First-principles data

| crystal | space group | functional | result |
|---|---|---|---|
| cesium lead tribromide | R-3c | r2SCAN-L | unit-cell volume (hexagonal axes, 30 atoms) 1217 Å³ |
| PbRb₂O₃ | Pnma | r2SCAN | unit-cell volume 488.9 Å³; number of formula units Z 4 |